First-principles data

r²SCAN+U run on CsBa14GdNi16O32 [Pm] finished: theoretical density = 6.04 g/cm3, signed distance to the hull of all other phases (positive above) = 60 meV/atom
PBEsol run on Bi4O4TeSe [Cmmm] finished: theoretical density = 9.615 g/cm3, average nearest-neighbor distance = 2.527 Å, lattice constant a = 5.550 Å, length of lattice vector b = 12.40 Å, unit-cell parameter c = 5.551 Å, average bond length from Se to its 20 closest atoms = 3.587 Å
LDA run on Ga3Sn4Sb3O20 [Cmm2] finished: theoretical density = 6.85 g/cm3
r²SCAN+U run on BiFeO3 [R-3] finished: theoretical density = 6.66 g/cm3, signed distance to the hull of all other phases (positive above) = 72 meV/atom; vs measured: BiFeO3 (R3c): density = 8.4 g/cm³
r2SCAN run on NaMg7Fe4H24 [P-43m] finished: theoretical density = 2.76 g/cm3, signed distance to the hull of all other phases (positive above) = 36 meV/atom, energy of cohesion = 2.70 eV/atom, density of states at the Fermi level = 0.22 per eV per atom
r²SCAN+rVV10 run on amorphous Zn60In40 oxide (remark: a learned potential made the glass) finished: density (d) = 6.164 g/cm3, elastic modulus (E) = 96.081 GPa, average number of nearest neighbors per cation = 4.644, avg. bond length = 2.060 Å, formation energy per atom = -1.642 eV/atom
r²SCAN+U run on BaWF7 [P21/m] finished: theoretical density = 5.81 g/cm3
r2SCAN run on CuSc7O12 [R3] finished: theoretical density = 4.15 g/cm3, signed distance to the hull of all other phases (positive above) = 71 meV/atom, energy of cohesion = 6.69 eV/atom
r²SCAN+rVV10 run on Rh3In2S2 shandite finished: theoretical density = 8.12 g/cm3, signed distance to the hull of all other phases (positive above) = -30 meV/atom, energy of cohesion = 4.73 eV/atom, density of states at the Fermi level = 0.45 per eV per atom
r²SCAN+rVV10 run on CsB2C4N [Amm2] finished: theoretical density = 3.09 g/cm3, signed distance to the hull of all other phases (positive above) = 44 meV/atom, energy of cohesion = 6.58 eV/atom, density of states at the Fermi level = 0.02 per eV per atom
r²SCAN+U+rVV10 run on CoSbF6 [P-3] finished: theoretical density = 4.35 g/cm3, signed distance to the hull of all other phases (positive above) = 54 meV/atom
PBEsol run on SrLa [P4/nmm] finished: theoretical density = 4.486 g/cm3, average nearest-neighbor distance = 3.694 Å, lattice constant a = 3.835 Å, unit-cell parameter c = 11.41 Å, mean distance between the strontium site and the 12 closest atoms = 4.021 Å
r2SCAN run on LiAsO3 [C2/c] finished: theoretical density = 3.72 g/cm3, signed distance to the hull of all other phases (positive above) = 27 meV/atom, energy of cohesion = 4.28 eV/atom; vs measured: density = 3.66 g/cm³ (single crystal, pycnometry)
r²SCAN+U+rVV10 run on V(AsO4)F [Pna2_1] finished: theoretical density = 3.24 g/cm3, signed distance to the hull of all other phases (positive above) = 41 meV/atom
r2SCAN run on LaMg4Rh2 [P4_2/mnm] finished: theoretical density = 5.11 g/cm3, signed distance to the hull of all other phases (positive above) = 16 meV/atom, energy of cohesion = 3.54 eV/atom, density of states at the Fermi level = 0.36 per eV per atom
r2SCAN run on GeNbO4 [R-3m] finished: theoretical density = 5.22 g/cm3, signed distance to the hull of all other phases (positive above) = 354 meV/atom, energy of cohesion = 5.63 eV/atom, density of states at the Fermi level = 0.22 per eV per atom